Computed values

r²SCAN predicts that the MoY$_{6}$O$_{12}$ (21$\bar{3}$4) surface (space group R$\bar{3}$) (outermost layer MoY6O12, subsurface MoY6O12, from the bulk band edges) has a surface ionisation energy of 5.65 eV.